Computed values

[r2SCAN meta-GGA] MgAl2As2 (space group R-3m): density = 3.54 g/cm³, cohesive energy = 3.40 eV/atom
[r2SCAN meta-GGA] monoclinic Ag2 As1 O6 Ru1 (space group C2/m): formation energy = -0.8 eV per atom
[r2SCAN meta-GGA] rhombohedral F3 Mn1 Na1 (space group R3): theoretical band gap = 2.5 eV
[r2SCAN meta-GGA] KLaTc2O6 (space group R32): density = 6.33 g/cm³, energy above competing phases = 32 meV/atom, cohesive energy = 5.73 eV/atom
[r2SCAN meta-GGA] W, nonmagnetic calculation: density = 19.19 g/cm³, cohesive energy = 7.97 eV/atom, states at Fermi level = 0.38 per eV per atom [lab value: W (Im-3m): cohesive energy 8.8 eV per atom (sublimation energy); W (cubic, Im-3m): density 19.3 g/cm³]
[PET-OMat, anharmonic (SCPH), on a structure that the potential relaxed and DFT didn't] ThOTe (space group P4/nmm), temperature: 300: vibrational free energy at 300 K by SCPH in a learned potential = -22.3 meV per atom, temperature from which it is stable by SCPH in a learned potential = 0.0 K
[DFT (PBE)] orthorhombic Ge1 Ni1 Pt1 Tb1 (space group Pna21): density = 11.43 g/cm³, energy above competing phases = 44 meV/atom, states at Fermi level = 0.38 per eV per atom
[G0W0 from r²SCAN] Li2BeSiS4 (space group Pmn21): theoretical least direct gap by G0W0 with spin-orbit coupling = 4.82 eV, theoretical excess of the least direct gap over the band gap by G0W0 with spin-orbit coupling = 0.00 eV
[HSE06 hybrid DFT] rhombohedral Cu1 Sb1 Te2 (space group R3m): theoretical least direct gap = 0.84 eV, density = 6.29 g/cm³
[r²SCAN+U+rVV10] orthorhombic Fe1 O4 Sc1 Sr1 (space group Pmn21): largest atomic moment = 3.64 μB, magnetisation = 0.00 T, lead of parallel spins over the best other order = -1.1 meV per magnetic atom
[PBE+D3(BJ)] monoclinic Bi2 Sb1 Sc1 Se2 Te4 (space group Pm), two-dimensional crystal, 1 ML: cleavage energy = 0.4 J/m²
[TPSS] hexagonal In1 Mn1 O3 (space group P63/mmc) (remark: not the ground state): theoretical band gap = 0.0 eV
[DFT (PBE)] tetragonal Al1 P4 Sb3 (space group P-4m2): formation energy = 0.2 eV per atom
[DFT (PBE)] tetragonal As1 B3 N2 (space group I-4m2), biaxially strained by +0.8% in the (001) plane: theoretical smallest direct gap = 1.061 eV
[DFT (PBEsol)] Rh2CuAl (space group P4/mmm): density of states within about 0.2 eV of the Fermi level = 1.018 states/eV per atom, mean Fermi velocity = 2.676 10⁵ m/s, shear modulus (Hill average) = 88.85 GPa, Young's modulus (Hill average) = 234.7 GPa, elastic constant C11 = 371.2 GPa, elastic constant C12 = 102.5 GPa
[r2SCAN meta-GGA] CuPaCl6 (space group R3): density = 3.90 g/cm³, energy above competing phases = -1 meV/atom, cohesive energy = 4.00 eV/atom